DFT results

formula  functional  ΔEv (YScO3 relative to K2Te) [eV]  ΔEc (YScO3 relative to K2Te) [eV]
Pnma YScO3(001) on Fm-3m K2Te(110)  r²SCAN+rVV10 with HSE06 band edges  -1.37  2.16